ZnIn$_{2}$Te$_{4}$(100) deposited on TiO$_{2}$(110) (P4$_{2}$/mnm) by r2SCAN+rVV10 with HSE06 band edges -> valence offset (film less substrate) 2.59 eV, conduction offset (film less substrate) 0.662 eV